DFT results

| Compound | Symmetry | Functional | Result |
|---|---|---|---|
| SrZn3As3 | P63/m | r2SCAN+rVV10 | unscreened plasma energy of the conduction electrons 2.28 eV; minimum Drude plasma frequency over polarization directions 2.08 eV; ħω of the lowest plasmon 14.12 eV; solar absorptance αs (opaque) 68 %; daylight transmittance of a 10 nm film 76 %; spectral width of the indefinite-permittivity range 0.00 eV |
| LaNiIr2 | R-3m, rhombohedral | r2SCAN | unscreened plasma energy of the conduction electrons 2.88 eV; minimum Drude plasma frequency over polarization directions 2.55 eV; ħω of the lowest plasmon 13.15 eV; plasmonic FOM (−Re ε/Im ε) at 633 nm 0.29; solar absorptance αs (opaque) 35 %; daylight transmittance of a 10 nm film 17 % |
| PrMgSi2 | I41/amd, tetragonal | r2SCAN | unscreened plasma energy of the conduction electrons 3.12 eV; minimum Drude plasma frequency over polarization directions 2.00 eV; ħω of the lowest plasmon 14.73 eV; solar absorptance αs (opaque) 45 %; daylight transmittance of a 10 nm film 21 %; spectral width of the indefinite-permittivity range 0.00 eV |
| La6CoRh | R-3, rhombohedral | r2SCAN | unscreened plasma energy of the conduction electrons 2.49 eV; ħω of the lowest plasmon 9.85 eV; plasmonic FOM (−Re ε/Im ε) at 633 nm 0.31; solar absorptance αs (opaque) 39 %; daylight transmittance of a 10 nm film 25 %; spectral width of the indefinite-permittivity range 0.00 eV |
| MgPd4In | Cmmm, orthorhombic | r2SCAN | unscreened plasma energy of the conduction electrons 6.44 eV; minimum Drude plasma frequency over polarization directions 6.14 eV; plasmonic FOM (−Re ε/Im ε) at 633 nm 0.65; solar absorptance αs (opaque) 33 %; daylight transmittance of a 10 nm film 38 %; spectral width of the indefinite-permittivity range 0.00 eV |
| LiNi4Al3 | P4/mmm, tetragonal | r2SCAN | unscreened plasma energy of the conduction electrons 6.14 eV; ħω of the lowest plasmon 16.65 eV; plasmonic FOM (−Re ε/Im ε) at 633 nm 0.47; solar absorptance αs (opaque) 37 %; daylight transmittance of a 10 nm film 40 %; spectral width of the indefinite-permittivity range 0.00 eV |
| PrH2 | Fm-3m, cubic | r2SCAN | unscreened plasma energy of the conduction electrons 4.25 eV; ħω of the lowest plasmon 1.48 eV; onset of interband transitions 1.80 eV; transparency window width above the plasmon energy 0.33 eV; solar absorptance αs (opaque) 56 %; daylight transmittance of a 10 nm film 58 % |
| Hf5Sn2 | Cmcm | r2SCAN | unscreened plasma energy of the conduction electrons 2.96 eV; minimum Drude plasma frequency over polarization directions 1.49 eV; ħω of the lowest plasmon 16.32 eV; solar absorptance αs (opaque) 46 %; daylight transmittance of a 10 nm film 25 %; spectral width of the indefinite-permittivity range 0.00 eV |
| ThRhAl | P-62m, hexagonal | r2SCAN | unscreened plasma energy of the conduction electrons 3.29 eV; minimum Drude plasma frequency over polarization directions 2.80 eV; ħω of the lowest plasmon 15.09 eV; plasmonic FOM (−Re ε/Im ε) at 633 nm 0.14; solar absorptance αs (opaque) 42 %; daylight transmittance of a 10 nm film 27 % |
| Sc2Pd6B | P4/mmm, tetragonal | r2SCAN | unscreened plasma energy of the conduction electrons 3.02 eV; minimum Drude plasma frequency over polarization directions 2.02 eV; solar absorptance αs (opaque) 44 %; daylight transmittance of a 10 nm film 15 %; spectral width of the indefinite-permittivity range 0.00 eV; absorptive part ε2 of the interband dielectric function averaged from 800 to 2500 nm 23 |
| Mg5Ga4Bi | P4/mmm, tetragonal | r2SCAN | unscreened plasma energy of the conduction electrons 8.92 eV; minimum Drude plasma frequency over polarization directions 6.89 eV; ħω of the lowest plasmon 12.86 eV; plasmonic FOM (−Re ε/Im ε) at 633 nm 5.3; solar absorptance αs (opaque) 13 %; daylight transmittance of a 10 nm film 41 % |
| Ba4Rh2Ag5 | P2/m, monoclinic | r2SCAN | unscreened plasma energy of the conduction electrons 2.94 eV; minimum Drude plasma frequency over polarization directions 2.37 eV; ħω of the lowest plasmon 7.94 eV; solar absorptance αs (opaque) 50 %; daylight transmittance of a 10 nm film 34 %; spectral width of the indefinite-permittivity range 0.00 eV |